First-principles data

LaZnSbSe (space group P4/nmm, no. 129) / PBE / unit cell volume: 212.8 Å³ / number of atoms in the cell: 8 / volume per atom: 26.60 Å³
Cs3Te2Se2 (space group P-1) / PBEsol / unit cell volume: 312.7 Å³ / number of formula units Z: 1